First-principles data

With GAM, we obtain for CdHgS₂ (R3m) a unit-cell volume (hexagonal axes) of 660.5 Å³ and a number of formula units Z of 6.